Zn3STe2 [P3m1], +1% axial strain in the [1-100] direction; HSE06 hybrid DFT; theoretical smallest valence-to-conduction band gap at the same k-point: 1.180 eV; hole eff. mass (directional harmonic avg.): 0.332 m_e; strain energy: 0.482 meV atom⁻¹; uniaxial stress (+ tensile, − compressive): 0.674 GPa
K2MgBe2Se4 [C2/m]; r2SCAN meta-GGA; electric field gradient Vzz at K: -1.19 ×10²¹ V/m²; K quadrupolar asymmetry parameter ηQ: 0.19; absolute value of the nuclear quadrupole coupling constant of potassium: 1.73 MHz; highest K NQR frequency: 0.872 MHz; electric field gradient Vzz at Mg: 2.28 ×10²¹ V/m²; Mg quadrupolar asymmetry parameter ηQ: 0.01